Calculated properties

| crystal | space group | method | result |
|---|---|---|---|
| AlSn₂GeC₃N | Pm, monoclinic | PET-OMat-S (machine-learned potential) | volume of the unit cell 111.6 Å³; number of formula units Z 1 |
| Cu₂AlBTe₄ | I-4, tetragonal | HSE06 hybrid DFT | volume of the unit cell (16 atoms) 393.8 Å³ |
| Zn₄OTe₃ | P-43m, cubic | OFR2 | volume of the unit cell (8 atoms) 183.2 Å³ |
| SnGe₃Si₆ | R3m, rhombohedral | GFN1-xTB (tight binding) | volume of the unit cell (hexagonal axes) 705.9 Å³; number of atoms in the cell 30 |